DFT results

Compound & Space group & Method & Result \\
\hline
MnPRu & P2$_1$/c & DFT-r2SCAN & electric field gradient (EFG) V$_{zz}$ at manganese nuclei 1.71 ×10²¹ V/m²; (V$_{xx}$ − V$_{yy}$)/V$_{zz}$ at the Mn site 0.88; Mn quadrupolar coupling constant C$_Q$ (absolute value) 13.6 MHz; highest-frequency Mn NQR line 3.68 MHz; electric field gradient (EFG) V$_{zz}$ at ruthenium nuclei -2.40 ×10²¹ V/m²; (V$_{xx}$ − V$_{yy}$)/V$_{zz}$ at the Ru site 0.73 \\
AgHg$_2$I$_6$Pa & P-3m1 & r2SCAN+rVV10 & electric field gradient (EFG) V$_{zz}$ at silver nuclei 1.55 ×10²¹ V/m²; (V$_{xx}$ − V$_{yy}$)/V$_{zz}$ at the Ag site 0.00; electric field gradient (EFG) V$_{zz}$ at protactinium nuclei -0.73 ×10²¹ V/m²; (V$_{xx}$ − V$_{yy}$)/V$_{zz}$ at the Pa site 0.00; electric field gradient (EFG) V$_{zz}$ at iodine nuclei -15.7 ×10²¹ V/m²; (V$_{xx}$ − V$_{yy}$)/V$_{zz}$ at the I site 0.77 \\